Calculations on hexagonal Al₄SiC₄ with PBE yield a unit cell volume of 205.2 Å³ and a number of atoms in the cell of 18.

With r2SCAN+rVV10, we obtain for TlSrPS4 (Pnma) a cell volume V of 708.7 Å³ and a number of formula units Z of 4.